{"formula": "RbNp(SO4)2", "sg": "P21/c", "xc": "r2SCAN", "μ_0M_s [T]": 0.27}
{"formula": "Nb₂Cr", "sg": "I4/mmm, tetragonal", "xc": "r2SCAN", "μ_0M_s [T]": 0.078, "spin polarization of the density of states at the Fermi level [%]": -34}
{"formula": "Ca5Ga2Sb", "sg": "I4/mcm", "xc": "r2SCAN", "μ_0M_s [T]": 0.098, "spin polarization of the density of states at the Fermi level [%]": 5}
{"formula": "K4AcPu3O12", "sg": "C2/m", "xc": "r²SCAN+U", "μ_0M_s [T]": 0.25}